r²SCAN run on Al2SiO5 [Imm2] finished: ΔEf = -3.2 eV per atom; vs measured: Al2SiO5 (sillimanite, Pnma): formation enthalpy = -2587.8 kJ/mol (298 K, adjusted within uncertainties for consistency among polymorphs, calorimetry and phase equilibria)
r²SCAN+rVV10 run on P31c Si3N4(10-10) on Fm-3m CsH(110) finished: ideal work of separation = 2.06 J m⁻², shortest interatomic distance across the interface = 1.49 Å, interface dipole potential = 1.46 eV